DFT results

YbRhIn (Pnma) by r²SCAN -> plasma frequency 3.13 eV, rms Fermi velocity 2.92 ×10⁵ m/s, resistivity times mean free path 15.8 ×10⁻¹⁶ Ω m², lowest plasma frequency 2.79 eV, highest plasma frequency 3.55 eV, resistivity times mean free path along best axis 12.1 ×10⁻¹⁶ Ω m²
Ni2CuAl (P4/mmm) by r²SCAN -> plasma frequency 4.02 eV, rms Fermi velocity 5.57 ×10⁵ m/s, resistivity times mean free path 17.9 ×10⁻¹⁶ Ω m², lowest plasma frequency 3.49 eV, highest plasma frequency 4.92 eV, resistivity times mean free path along best axis 12.6 ×10⁻¹⁶ Ω m²
In2Sn (C2/m) by r²SCAN -> plasma frequency 7.45 eV, rms Fermi velocity 11.7 ×10⁵ m/s, resistivity times mean free path 11.0 ×10⁻¹⁶ Ω m², lowest plasma frequency 6.46 eV, highest plasma frequency 8.50 eV, resistivity times mean free path along best axis 8.81 ×10⁻¹⁶ Ω m²
Fe5IrAl6 (Cmmm) by r²SCAN -> plasma frequency 2.63 eV, rms Fermi velocity 3.26 ×10⁵ m/s, resistivity times mean free path 28.3 ×10⁻¹⁶ Ω m², lowest plasma frequency 2.17 eV, highest plasma frequency 2.97 eV, resistivity times mean free path along best axis 23.4 ×10⁻¹⁶ Ω m²
Sr3Ni2Zn9 (Immm) by r²SCAN -> plasma frequency 3.98 eV, rms Fermi velocity 4.90 ×10⁵ m/s, resistivity times mean free path 16.9 ×10⁻¹⁶ Ω m², lowest plasma frequency 3.37 eV, highest plasma frequency 4.37 eV, resistivity times mean free path along best axis 13.7 ×10⁻¹⁶ Ω m²
BaSrPt8B2 (P6/mmm) by r²SCAN -> plasma frequency 3.78 eV, rms Fermi velocity 4.69 ×10⁵ m/s, resistivity times mean free path 17.6 ×10⁻¹⁶ Ω m², lowest plasma frequency 3.15 eV, highest plasma frequency 4.82 eV, resistivity times mean free path along best axis 11.6 ×10⁻¹⁶ Ω m²
CoIn2Sn (Cmcm) by r²SCAN -> plasma frequency 4.13 eV, rms Fermi velocity 6.33 ×10⁵ m/s, resistivity times mean free path 20.4 ×10⁻¹⁶ Ω m², lowest plasma frequency 3.74 eV, highest plasma frequency 4.50 eV, resistivity times mean free path along best axis 19.2 ×10⁻¹⁶ Ω m²
EuAg4In8 (I4/mmm) by r²SCAN -> plasma frequency 4.52 eV, rms Fermi velocity 7.52 ×10⁵ m/s, resistivity times mean free path 19.4 ×10⁻¹⁶ Ω m², lowest plasma frequency 4.49 eV, highest plasma frequency 4.59 eV, resistivity times mean free path along best axis 18.6 ×10⁻¹⁶ Ω m²
Mg5In4 (I4/mmm) by r²SCAN -> plasma frequency 7.52 eV, rms Fermi velocity 11.3 ×10⁵ m/s, resistivity times mean free path 10.5 ×10⁻¹⁶ Ω m², lowest plasma frequency 7.32 eV, highest plasma frequency 7.91 eV, resistivity times mean free path along best axis 9.35 ×10⁻¹⁶ Ω m²
ScCu2Si3 (C2/m) by r²SCAN -> plasma frequency 3.66 eV, rms Fermi velocity 5.90 ×10⁵ m/s, resistivity times mean free path 23.5 ×10⁻¹⁶ Ω m², lowest plasma frequency 2.58 eV, highest plasma frequency 4.27 eV, resistivity times mean free path along best axis 18.7 ×10⁻¹⁶ Ω m²
Sc4Bi2AsSe (P2/m) by r²SCAN -> plasma frequency 3.34 eV, rms Fermi velocity 5.33 ×10⁵ m/s, resistivity times mean free path 24.2 ×10⁻¹⁶ Ω m², lowest plasma frequency 2.95 eV, highest plasma frequency 3.54 eV, resistivity times mean free path along best axis 22.3 ×10⁻¹⁶ Ω m²
Sc4IrZn (F-43m) by r²SCAN -> plasma frequency 1.49 eV, rms Fermi velocity 1.40 ×10⁵ m/s, resistivity times mean free path 33.3 ×10⁻¹⁶ Ω m²
La3RuIn (P-1) by r²SCAN -> plasma frequency 2.13 eV, rms Fermi velocity 2.55 ×10⁵ m/s, resistivity times mean free path 29.8 ×10⁻¹⁶ Ω m², lowest plasma frequency 1.75 eV, highest plasma frequency 2.39 eV, resistivity times mean free path along best axis 24.9 ×10⁻¹⁶ Ω m²
ScHf3Al8 (R3m) by r²SCAN -> plasma frequency 2.50 eV, rms Fermi velocity 3.39 ×10⁵ m/s, resistivity times mean free path 28.7 ×10⁻¹⁶ Ω m², lowest plasma frequency 2.47 eV, highest plasma frequency 2.55 eV, resistivity times mean free path along best axis 28.2 ×10⁻¹⁶ Ω m²
CaLa6Sc (P4/mmm) by r²SCAN -> plasma frequency 1.85 eV, rms Fermi velocity 2.41 ×10⁵ m/s, resistivity times mean free path 39.3 ×10⁻¹⁶ Ω m², lowest plasma frequency 1.57 eV, highest plasma frequency 1.97 eV, resistivity times mean free path along best axis 34.9 ×10⁻¹⁶ Ω m²
TbRhSn (P-62m) by r²SCAN -> plasma frequency 3.33 eV, rms Fermi velocity 3.60 ×10⁵ m/s, resistivity times mean free path 18.8 ×10⁻¹⁶ Ω m², lowest plasma frequency 2.76 eV, highest plasma frequency 4.24 eV, resistivity times mean free path along best axis 11.9 ×10⁻¹⁶ Ω m²